First-principles data

## BaBiMgF7 (P21/c)
DFT-r2SCAN results
elastic stiffness constant C44: 20.8 GPa
elastic stiffness constant C55: 18.5 GPa
elastic stiffness constant C66: 34.2 GPa
elastic stiffness constant C15: 10.1 GPa
elastic stiffness constant C25: 1.4 GPa
elastic stiffness constant C35: 13.0 GPa

## Bi3 Nb1 O7(001) (P-1, #2), half a layer of Bi termination above O, Bi and O, from the bulk band edges
DFT-HSE06 results
valence band maximum below the vacuum level: 5.69 eV